Computed values

When rhombohedral Mo3N2 [No. 167] is calculated with rev-vdW-DF2, the net magnetic moment is 0.00 μB/atom.